Calculated properties

| Compound | Space group | Case | experiment | Method | Remark | Result |
|---|---|---|---|---|---|---|
| orthorhombic Li₄Ca(BO₃)₂ | Pnnm, #58 | - | - | r2SCAN | - | heat capacity Cv at 50 K 18 J/(mol K); heat capacity Cv at 100 K 69 J/(mol K); heat capacity Cv at 200 K 157 J/(mol K); heat capacity Cv at 298 K 211 J/(mol K); heat capacity Cv at 600 K 280 J/(mol K); heat capacity Cv at 1000 K 306 J/(mol K) |
| tetragonal Sc₈Hf | I4/mmm, #139 | - | - | r2SCAN | - | hull distance 87 meV atom⁻¹; cohesive energy 4.20 eV atom⁻¹; density of states at the Fermi energy 1.30 per eV per atom; band-structure Sommerfeld coefficient γ_band 27.63 mJ/(mol K²); D_calc 4.01 g/cm3; DFT+SOC formation energy 0.085 eV atom⁻¹ |
| monoclinic Co₅Ni₂ | C2/m, #12 | - | - | PBEsol+DMFT | - | Sommerfeld parameter γ 109.55 mJ/(mol K²) |
| cubic Ta₂NbIr | Fm3̄m, #225 | - | - | PBEsol+DMFT | - | Sommerfeld parameter γ 3.956 mJ/(mol K²) |
| orthorhombic MgCd₂Se₃ | Imm2, #44 | - | - | r²SCAN+rVV10 | - | lattice vibrational entropy at 50 K 43.8 J/(mol K); lattice vibrational entropy at 100 K 99.6 J/(mol K); lattice vibrational entropy at 200 K 182.4 J/(mol K); lattice vibrational entropy at 298 K 237.6 J/(mol K); lattice vibrational entropy at 600 K 339.6 J/(mol K); lattice vibrational entropy at 1000 K 415.2 J/(mol K) |
| Sc3InO2 | Pmmn | - | - | r2SCAN | - | hull distance 74 meV atom⁻¹; cohesive energy 5.66 eV atom⁻¹; density of states at the Fermi energy 0.32 per eV per atom; band-structure Sommerfeld coefficient γ_band 4.56 mJ/(mol K²); D_calc 4.34 g/cm3 |
| Ba9Nb10O30 | P-1 | - | - | r2SCAN | - | hull distance 0.0 meV atom⁻¹; cohesive energy 6.55 eV atom⁻¹; density of states at the Fermi energy 0.24 per eV per atom; band-structure Sommerfeld coefficient γ_band 27.9 mJ/(mol K²); D_calc 6.46 g/cm3 |
| monoclinic CoCrSe₄ | C2/m, #12 | - | - | r²SCAN+rVV10 | - | hull distance 87 meV atom⁻¹; cohesive energy 3.70 eV atom⁻¹; density of states at the Fermi energy 0.56 per eV per atom; band-structure Sommerfeld coefficient γ_band 7.98 mJ/(mol K²); D_calc 6.17 g/cm3 |
| TlPrMo2O8 | P4/nnc | - | - | r2SCAN | - | heat capacity Cv at 50 K 66 J/(mol K); heat capacity Cv at 100 K 128 J/(mol K); heat capacity Cv at 200 K 196 J/(mol K); heat capacity Cv at 298 K 230 J/(mol K); heat capacity Cv at 600 K 275 J/(mol K); heat capacity Cv at 1000 K 289 J/(mol K) |
| tetragonal InPt₅Pd₂ | I4/mmm, #139 | - | - | PBEsol+DMFT | - | Sommerfeld parameter γ 19.496 mJ/(mol K²) |
| rhombohedral Sr₈PtN₄ | R3̄m, #166 | - | - | r²SCAN+rVV10, harmonic, at constant volume | - | CV(298 K) from r2SCAN harmonic phonons 299 J/(mol K) |
| rhombohedral InSnPo | R3̄m, #166 | - | - | r²SCAN+rVV10 | - | hull distance 4 meV atom⁻¹; cohesive energy 3.04 eV atom⁻¹; density of states at the Fermi energy 0.007 per eV per atom; band-structure Sommerfeld coefficient γ_band 0.048 mJ/(mol K²); D_calc 6.58 g/cm3; DFT+SOC formation energy -0.148 eV atom⁻¹ |
| gallium(III) phosphide (GaP) | - | - | standard entropy 52.3 J/(mol K) (298 K) | r²SCAN+rVV10, harmonic | - | ω_upper/ω_lower of the lowest phonon gap (r2SCAN, 1 if none) 1.31; DFT-r2SCAN zero point energy 47.1 meV atom⁻¹; r2SCAN phonon entropy Sph(298 K) 50.8 J/(mol K) |
| rhombohedral Sr₃Ni₇B₂ | R3̄m, #166 | - | - | r2SCAN | - | hull distance 51 meV atom⁻¹; cohesive energy 4.35 eV atom⁻¹; density of states at the Fermi energy 0.22 per eV per atom; band-structure Sommerfeld coefficient γ_band 6.2 mJ/(mol K²); D_calc 6.68 g/cm3 |
| monoclinic TiNbAu | P2₁/m, #11 | - | - | r2SCAN | - | hull distance 73 meV atom⁻¹; cohesive energy 5.10 eV atom⁻¹; density of states at the Fermi energy 0.80 per eV per atom; band-structure Sommerfeld coefficient γ_band 5.67 mJ/(mol K²); D_calc 10.83 g/cm3; DFT+SOC formation energy -0.277 eV atom⁻¹ |
| rhombohedral Y₂Ni₃Ru | R3̄m, #166 | - | - | r2SCAN | - | hull distance 22 meV atom⁻¹; cohesive energy 5.09 eV atom⁻¹; density of states at the Fermi energy 0.74 per eV per atom; band-structure Sommerfeld coefficient γ_band 10.44 mJ/(mol K²); D_calc 8.03 g/cm3 |
| hexagonal Hf₅ZnSb₃ | P6₃/mcm, #193 | - | - | r2SCAN | - | hull distance 0.0 meV atom⁻¹; cohesive energy 5.11 eV atom⁻¹; density of states at the Fermi energy 0.41 per eV per atom; band-structure Sommerfeld coefficient γ_band 8.64 mJ/(mol K²); D_calc 12.05 g/cm3; DFT+SOC formation energy -0.569 eV atom⁻¹ |
| tetragonal CaPd₅Sn | P4/mmm, #123 | - | - | r2SCAN | - | hull distance 87 meV atom⁻¹; cohesive energy 4.20 eV atom⁻¹; density of states at the Fermi energy 0.29 per eV per atom; band-structure Sommerfeld coefficient γ_band 4.69 mJ/(mol K²); D_calc 9.11 g/cm3; DFT+SOC formation energy -0.500 eV atom⁻¹ |
| monoclinic LaZnC | C2/m, #12 | - | - | a learned potential, harmonic, at constant volume, without any electrons' part, on a structure that the potential relaxed and DFT didn't | - | lattice specific heat Cv at 298 K (harmonic phonons, ML potential) 65.1 J/(mol K) |
| monoclinic V₅Mo₇ | C2/m, #12 | - | - | r2SCAN | - | hull distance 17 meV atom⁻¹; cohesive energy 5.35 eV atom⁻¹; density of states at the Fermi energy 0.57 per eV per atom; band-structure Sommerfeld coefficient γ_band 16.1 mJ/(mol K²); D_calc 8.80 g/cm3 |
| scheelite-type SrZnF₄ | - | - | - | r2SCAN | - | lattice vibrational entropy at 50 K 17.4 J/(mol K); lattice vibrational entropy at 100 K 54.6 J/(mol K); lattice vibrational entropy at 200 K 121.2 J/(mol K); lattice vibrational entropy at 298 K 171.0 J/(mol K); lattice vibrational entropy at 600 K 268.2 J/(mol K); lattice vibrational entropy at 1000 K 343.2 J/(mol K) |
| Sc3ZrSb2 | P-4m2 | - | - | r2SCAN | - | hull distance 14 meV atom⁻¹; cohesive energy 4.67 eV atom⁻¹; density of states at the Fermi energy 0.70 per eV per atom; band-structure Sommerfeld coefficient γ_band 9.84 mJ/(mol K²); D_calc 5.59 g/cm3; DFT+SOC formation energy -0.856 eV atom⁻¹ |
| orthorhombic BaCdO₂ | Pnma, #62 | - | - | r2SCAN | - | heat capacity Cv at 50 K 26.0 J/(mol K); heat capacity Cv at 100 K 53.6 J/(mol K); heat capacity Cv at 200 K 80.4 J/(mol K); heat capacity Cv at 298 K 89.6 J/(mol K); heat capacity Cv at 600 K 97.2 J/(mol K); heat capacity Cv at 1000 K 98.8 J/(mol K) |
| rhombohedral Sr₃Rh₂Cu | R3̄c, #167 | - | - | r2SCAN | - | hull distance 52 meV atom⁻¹; cohesive energy 3.53 eV atom⁻¹; density of states at the Fermi energy 0.61 per eV per atom; band-structure Sommerfeld coefficient γ_band 8.58 mJ/(mol K²); D_calc 5.49 g/cm3 |
| CrCo₃ | - | (0001) thin film, around 8 Å in thickness | - | PBEsol+DMFT | - | Sommerfeld parameter γ 31.916 mJ/(mol K²) |
| ZrVN2 | Pmma | - | - | PBEsol+DMFT | - | Sommerfeld parameter γ 14.748 mJ/(mol K²) |
| SrPt3Rh4O12 | Im-3 | - | - | r2SCAN | - | hull distance 41 meV atom⁻¹; cohesive energy 4.77 eV atom⁻¹; density of states at the Fermi energy 0.27 per eV per atom; band-structure Sommerfeld coefficient γ_band 12.8 mJ/(mol K²); D_calc 9.66 g/cm3; DFT+SOC formation energy -1.043 eV atom⁻¹ |
| monoclinic Ni₂ZnB | C2/m, #12 | - | - | r2SCAN | - | hull distance 1 meV atom⁻¹; cohesive energy 4.53 eV atom⁻¹; density of states at the Fermi energy 0.34 per eV per atom; band-structure Sommerfeld coefficient γ_band 3.20 mJ/(mol K²); D_calc 8.15 g/cm3 |
| tetragonal TaPd₆Au | P4/mmm, #123 | - | - | r2SCAN | - | hull distance 0.0 meV atom⁻¹; cohesive energy 4.86 eV atom⁻¹; density of states at the Fermi energy 0.46 per eV per atom; band-structure Sommerfeld coefficient γ_band 8.64 mJ/(mol K²); D_calc 13.7 g/cm3; DFT+SOC formation energy -0.364 eV atom⁻¹ |
| monoclinic ordered Mg₀.₅Zn₁.₅Rh | P2₁/m, #11 | (010) surface, 8.1 Å slab | - | PBEsol+DMFT | - | Sommerfeld parameter γ 3.438 mJ/(mol K²) |
| CoNi3Ge2 | P-1 | - | - | r2SCAN | - | hull distance 81 meV atom⁻¹; cohesive energy 4.55 eV atom⁻¹; density of states at the Fermi energy 0.37 per eV per atom; band-structure Sommerfeld coefficient γ_band 5.28 mJ/(mol K²); D_calc 8.79 g/cm3 |
| amorphous Nb32Ba9Te59 oxide | - | - | - | r²SCAN+rVV10 | a learned potential made the glass | lattice vibrational entropy at 300 K 2.79 k_B per atom; zero-point energy 63.9 meV atom⁻¹ |